Computed values

Calculations on Sr4PbTe5 in I4/mmm with r2SCAN meta-GGA yield a unit-cell volume of 744.2 Å³, a number of atoms in the cell of 20 and a volume per atom of 37.21 Å³.
With r2SCAN meta-GGA, we obtain for Ni2SnS4 in Cmmm a cell volume V of 246.1 Å³ and a number of atoms in the cell of 14.
Calculations on Mn in Fm-3m with r2SCAN meta-GGA yield a unit cell volume (4 atoms) of 42.06 Å³.
Calculations on ThTi2O6 in C2/m with r²SCAN+rVV10 yield a volume of the unit cell (18 atoms) of 230.0 Å³.
With r2SCAN meta-GGA, we obtain for Al2B5N4P3 in Imm2 a cell volume V (Z = 2) of 268.7 Å³.
Calculations on As4Se4I3Br in Cm with r²SCAN+D3(BJ) yield a volume of the conventional unit cell of 710.6 Å³ and a number of atoms in the cell of 24.
Calculations on SrCaZr2O6 (strontium calcium zirconium oxide) in Imm2 with rigid-ion Morse (force field) yield a cell volume of 272.6 Å³, a number of atoms in the cell of 20 and a volume per atom of 13.63 Å³.
Calculations on Zr2VSSe5 in P3m1 with r²SCAN+D3(BJ) yield a unit cell volume of 209.6 Å³ and a number of atoms in the cell of 9.
Calculations on hexagonal delafossite CuScO2 with rigid-ion Morse (force field) yield a volume of the conventional unit cell of 101.8 Å³, a number of formula units Z of 2 and a volume per atom of 12.72 Å³.
Calculations on CdAl3As3Se in R3m with r2SCAN meta-GGA yield a unit cell volume (hexagonal axes) of 577.7 Å³ and a number of formula units Z of 3.
Calculations on InGaTeSe in P2/m with DFT (PBE) yield a unit cell volume of 318.5 Å³ and a number of formula units Z of 3.
Calculations on Os2VAl intermetallic in P4/mmm with r2SCAN meta-GGA yield a unit cell volume (Z = 1) of 53.92 Å³.
With DFT (PBEsol), we obtain for L12 Cu3Al a volume of the unit cell of 48.04 Å³ and a number of atoms in the cell of 4.
Calculations on RbK3Pt2C4 (rubidium potassium platinum carbide) in P63mc with r2SCAN meta-GGA yield a cell volume V of 485.2 Å³, a number of atoms in the cell of 20 and a volume per atom of 24.26 Å³.
With r²SCAN+rVV10, we obtain for KCuAsCl6 in C2 a cell volume (Z = 2) of 479.3 Å³ and a volume per atom of 26.63 Å³.
With r2SCAN meta-GGA, we obtain for K2SrZn2O4 (potassium strontium zinc oxide) in Pnna a cell volume of 574.6 Å³ and a number of formula units Z of 4.